First-principles data

Q: What does r2SCAN meta-GGA give for Sc2O(TeO3)2 in C2/c (remark: has imaginary modes)?
A: The high-frequency dielectric constant is 4.01, the refractive index is 2.00, the birefringence Δn is 0.065, the sub-gap reflectivity R is 0.111, the electronic polarizability volume is 20.0 Å³ per formula unit and the wavenumber of the highest-lying longitudinal polar phonon is 774 cm⁻¹.

Task: estimate the HSE06 hybrid DFT result for BaLaAgSe3 in Cmcm.
Answer: high-frequency dielectric constant 6.20, refractive index 2.49, birefringence Δn 0.132, sub-gap reflectivity R 0.182 and electronic polarizability volume 26.0 Å³ per formula unit

Task: estimate the DFT-LDA result for KI in Fm-3m.
Answer: high-frequency dielectric constant 3.12
Experimentally, it has an electronic permittivity of 2.63 (290 K).

Q: What does r²SCAN and HSE06 give for Ag2V2O7 in C2/m?
A: The high-frequency dielectric constant is 5.71, the ionic part of the relative permittivity is 6.60, the refractive index is 2.39, the birefringence Δn is 0.792, the sub-gap reflectivity R is 0.168 and the electronic polarizability volume is 23.6 Å³ per formula unit.

Task: estimate the HSE06 hybrid DFT result for Ca2AgBiS4 in Fmm2.
Answer: high-frequency dielectric constant 8.37, refractive index 2.89, birefringence Δn 0.249, sub-gap reflectivity R 0.236 and electronic polarizability volume 31.3 Å³ per formula unit

Q: What does r²SCAN and r²SCAN+rVV10 give for anti-Ruddlesden-Popper Ba4Sb2O in I4/mmm (remark: has imaginary modes)?
A: The high-frequency dielectric constant is 8.00, the refractive index is 2.83, the birefringence Δn is 0.123, the sub-gap reflectivity R is 0.228, the electronic polarizability volume is 42.0 Å³ per formula unit and the wavenumber of the highest-lying longitudinal polar phonon is 260 cm⁻¹.

Q: What does HSE06 hybrid DFT give for CoAuSe2 in R-3m?
A: The high-frequency dielectric constant is 11.2, the refractive index is 3.34, the birefringence Δn is 0.032, the sub-gap reflectivity R is 0.291 and the electronic polarizability volume is 14.5 Å³ per formula unit.

Q: What does HSE06, on the structure from r²SCAN give for NiTaVO6 in C2/m?
A: The high-frequency dielectric constant is 5.29.

Q: What does r²SCAN and r²SCAN+rVV10 give for NaOH in P2_1/m (remark: has imaginary modes)?
A: The high-frequency dielectric constant is 2.29, the refractive index is 1.51, the birefringence Δn is 0.052, the sub-gap reflectivity R is 0.042, the electronic polarizability volume is 2.09 Å³ per formula unit and the wavenumber of the highest-lying longitudinal polar phonon is 3780 cm⁻¹.
When NaOH (orthorhombic, Cmcm) is measured, the refractive index is 1.47 (at 589 nm, middle principal value).

Task: estimate the r²SCAN+U and HSE06 result for MgFe2O4 in Fd-3m.
Answer: high-frequency dielectric constant 4.29, ionic part of the relative permittivity 9.99, refractive index 2.07, birefringence Δn 0.000, sub-gap reflectivity R 0.122 and electronic polarizability volume 9.48 Å³ per formula unit
Experiment gives MgFe2O4 (Fd-3m) a refractive index of 2.39 (magnesioferrite, at 589 nm).

Q: What does HSE06 hybrid DFT give for CaAl2O4 in P21/m?
A: The high-frequency dielectric constant is 3.01, the refractive index is 1.73, the birefringence Δn is 0.015, the sub-gap reflectivity R is 0.072 and the electronic polarizability volume is 6.92 Å³ per formula unit.
Experimentally, CaAl2O4 (P21/c) has a refractive index of 1.643 (at 589 nm, single value) and a size of the birefringence of 0.02 (single crystal, at 589 nm).

Q: What does r2SCAN meta-GGA give for Y4O4Se3 in Amm2?
A: The high-frequency dielectric constant is 7.73, the ionic part of the relative permittivity is 15.6, the refractive index is 2.78, the birefringence Δn is 1.416, the sub-gap reflectivity R is 0.222 and the electronic polarizability volume is 32.7 Å³ per formula unit.